Mn4Co3Ni [P4/mmm] was studied in MEAM (force field), where its lowest optical phonon at the zone centre (negative if imaginary) equals 97.84 cm⁻¹.
Within hybrid DFT (HSE06), MoSbF6 [R-3] (on the lattice of MoBiF6) is found to have an onset of strong absorption (10 per μm) of 5.695 eV, a reflectance at 589 nm of 6.727 %, a refractive index at 589 nm of 1.700, an extinction coefficient at 589 nm of 0.000, a refractive index at 193 nm of 1.925 and an extinction coefficient at 193 nm of 0.998.
HfRh on AlN(000-1) was studied in r2SCAN with HSE06 band edges (remark: this method failed its lab check), where its electron barrier equals 2.39 eV and its hole barrier equals 3.21 eV.
Within DFT (r2SCAN), Al2YbBa2O6 [R-3m] is found to have a bulk modulus of 105 GPa.